Computed values

Q: What does G0W0 from r2SCAN give for PdCs4 (space group I4/mmm) (start: r²SCAN)?
A: The excited-electron lifetime at 2 eV from one-shot GW is 1.5 fs, the λ_IMFP of electrons at an energy of 2 eV (G0W0) is 0.3 nm, the inelastic lifetime τ of 2 eV holes in the G0W0 approximation is 3.3 fs, the G0W0 hole inelastic mean free path at 2 eV is 0.2 nm and the λ_IMFP of electrons at an energy of 5 eV (G0W0) is 0.2 nm.

Task: estimate the G0W0 from r2SCAN result for SnKS2 (space group P6_3/mmc) (start: r²SCAN).
Answer: excited-electron lifetime at 2 eV from one-shot GW 10.4 fs, λ_IMFP of electrons at an energy of 2 eV (G0W0) 4.4 nm and λ_IMFP of electrons at an energy of 5 eV (G0W0) 0.8 nm